Within r²SCAN+rVV10, triclinic TlC6OF5 (space group P-1) is found to have a ⟨q_Bader⟩(Tl) of 0.84 e, a ⟨q_Bader⟩(C) of 0.63 e, a ⟨q_Bader⟩(O) of -1.23 e and a ⟨q_Bader⟩(F) of -0.68 e. Within r2SCAN meta-GGA, tetragonal Hf5Mn4Al (space group P4/mmm) is found to have a ⟨q_Bader⟩(Hf) of 1.02 e, a ⟨q_Bader⟩(Mn) of -1.07 e and a ⟨q_Bader⟩(Al) of -0.82 e. Within r2SCAN meta-GGA, hexagonal HoPdTl (space group P-62m) is found to have a ⟨q_Bader⟩(Ho) of 1.61 e, a ⟨q_Bader⟩(Pd) of -1.10 e and a ⟨q_Bader⟩(Tl) of -0.51 e. Within r²SCAN+rVV10, tetragonal PuSbSe (space group P4/nmm) is found to have a ⟨q_Bader⟩(Pu) of 1.60 e, a ⟨q_Bader⟩(Sb) of -0.42 e and a ⟨q_Bader⟩(Se) of -1.18 e. monoclinic Mn2As (space group Pm) was studied in r2SCAN meta-GGA, where its ⟨q_Bader⟩(Mn) equals 0.66 e and its ⟨q_Bader⟩(As) equals -1.31 e. Within r2SCAN meta-GGA, orthorhombic SrNiIn2 (space group Cmcm) is found to have a ⟨q_Bader⟩(Sr) of 1.37 e, a ⟨q_Bader⟩(Ni) of -0.70 e and a ⟨q_Bader⟩(In) of -0.34 e. triclinic C28H24Cd2N6O12 (space group P-1) was studied in r²SCAN+rVV10, where its ⟨q_Bader⟩(N) equals -0.59 e, its ⟨q_Bader⟩(H) equals 0.18 e, its ⟨q_Bader⟩(Cd) equals 1.39 e, its ⟨q_Bader⟩(C) equals 0.27 e and its ⟨q_Bader⟩(O) equals -0.92 e. Within r2SCAN meta-GGA, triclinic KZnB3O6 (space group P-1) is found to have a ⟨q_Bader⟩(K) of 0.88 e, a ⟨q_Bader⟩(Zn) of 1.38 e, a ⟨q_Bader⟩(B) of 2.42 e and a ⟨q_Bader⟩(O) of -1.59 e.